Computed values

fcc Ag(100)/orthorhombic Nb3B4(001) interface
functional: r2SCAN+rVV10
work per unit area to separate the interface into two free surfaces: 2.63 J m⁻²
minimum interfacial distance: 2.73 angstrom
contact potential difference: 0.297 eV

rhombohedral MoB2(01-12)/InSe(0001) (P-6m2) interface
functional: r2SCAN+rVV10
remark: this method failed a lab check: work of separation
work per unit area to separate the interface into two free surfaces: 0.96 J m⁻²

trigonal HfS2(0001)/TiO2(101) (I41/amd) interface
functional: r2SCAN+rVV10
work per unit area to separate the interface into two free surfaces: 0.267 J m⁻²
minimum interfacial distance: 2.79 angstrom
dipole-induced potential shift at the interface: -0.0543 eV

fcc Al(110)/tetragonal MnIr(110) interface
functional: r2SCAN+rVV10
work per unit area to separate the interface into two free surfaces: 4.05 J m⁻²
minimum interfacial distance: 2.40 angstrom
contact potential difference: -0.909 eV

tetragonal BaO2(001)/cubic CeO2(110) interface
functional: r2SCAN+rVV10
work per unit area to separate the interface into two free surfaces: 1.17 J m⁻²
minimum interfacial distance: 2.34 angstrom
dipole-induced potential shift at the interface: 0.255 eV

orthorhombic CaTiO3(010)/hexagonal ZnO(11-20) interface
functional: r2SCAN+rVV10
work per unit area to separate the interface into two free surfaces: 2.29 J m⁻²
minimum interfacial distance: 1.94 angstrom
dipole-induced potential shift at the interface: 0.0879 eV

CrSe2 bilayer
functional: r2SCAN+rVV10
remark: this method failed a lab check: work of separation
energy per unit area required to separate the layers: 0.438 J m⁻²

hexagonal Ti2AlC(0001)/cubic TiN(100) interface
functional: r2SCAN+rVV10
work per unit area to separate the interface into two free surfaces: 3.05 J m⁻²
minimum interfacial distance: 2.12 angstrom
contact potential difference: 1.96 eV